Computed values

## NbSbO₄ in P1̄, Mössbauer hyperfine parameters of 121Sb
DFT (r2SCAN) results
average isomer shift relative to InSb: -6.21 mm/s